Calculated properties

According to MACE-MPA-0 (machine-learned potential), MgZn3S3Te (space group Pmn21) (remark: without LO-TO splitting) has a top zone-centre optical mode of 305 cm⁻¹.

At the WC level, ordered Mg0.375Cd0.625S0.625Te0.375 (space group P3m1, #156) (remark: doubtful: it includes the strain energy of another functional's geometry) shows a formation enthalpy of -0.75 eV/atom.

At the r2SCAN level, the Pd-Pt-Ag-Sn compound PdPtAgSn (space group F-43m, #216) shows a Pd 4d partial density of states at the Fermi level per eV per Pd atom of 0.27, a Pt 5d partial density of states at the Fermi level per eV per Pt atom of 0.33, an Ag 4d partial density of states at the Fermi level per eV per Ag atom of 0.069, a Sn 5s partial density of states at the Fermi level per eV per Sn atom of 0.086 and a Sn 5p partial density of states at the Fermi level per eV per Sn atom of 0.44.

At the r2SCAN level, B2Be2O5 (space group Pna2_1, #33) shows a magnetization M of 0.00 μ_B/atom.